r2SCAN+rVV10 gives Na$_{2}$Mn$_{2}$S$_{3}$ [C2/c] a K$_{0}$ of 41 GPa.
r²SCAN predicts that Ba$_{3}$Ru$_{2}$O$_{9}$ [R-3c] has a K$_{0}$ of 79 GPa.